Computed values

An O–Mo defect pair (O<sub>Se</sub>–Mo<sub>W</sub>) in 2H-WSe<sub>2</sub> was studied in HSE06 hybrid DFT, where its association energy (Mo<sub>W</sub> (q = 0) + O<sub>Se</sub> (q = 0) → (Mo<sub>W</sub>–O<sub>Se</sub>) (q = 0), positive means attraction) equals -0.07 eV.
Within PBE0, a F–C defect pair (F<sub>O</sub>–C<sub>O</sub>) in monoclinic HfO<sub>2</sub> (P2<sub>1</sub>/c) (remark: C_O–F_O(+5) may not be converged) is found to have an association energy (C<sub>O</sub> (q = +4) + F<sub>O</sub> (q = +1) → (C<sub>O</sub>–F<sub>O</sub>) (q = +5), positive means attraction) of -0.98 eV.